1. NiMg₂CaBa in P4/mmm: DFT-r2SCAN volume per atom 28.9 Å3/atom
2. olivine-type ErNaGeO₄: DFT-r2SCAN volume per atom 13.5 Å3/atom